When interstitial H (H(i)) in trigonal Nb3TeI7 (space group P3m1) is calculated with r2SCAN+rVV10 with HSE06 band edges, the ZPL energy for hole capture by the 0 charge state is 0.59 eV, the Franck–Condon relaxation energy on hole trapping by the 0 charge state is 0.13 eV, the luminescence band maximum for radiative capture of a hole by the defect with charge 0 is 0.46 eV and the luminescence band width at room temperature for capture of a hole by the defect with charge 0 is 0.21 eV.
We ran r2SCAN on rhombohedral YCo2Cu (space group R3m) and found that its total magnetic moment per atom is 0.7 Bohr magnetons per atom.
We ran r2SCAN, static, by perturbation theory on rhombohedral CaC2O2N2 (space group R3c) and found that its maximum static SHG coefficient for parallel polarizations is 3.62 pm/V and its powder-averaged static SHG coefficient is 2.494 pm/V.
When orthorhombic Ge3Si (space group Pmc21) is calculated with HSE06, the computed direct gap Eg^dir is 0.67 eV, the computed Eg (with SOC) is 0.55 eV, the mass per unit volume is 4.61 g/cm^3 and the decomposition energy (negative if stable) is 25 meV/atom.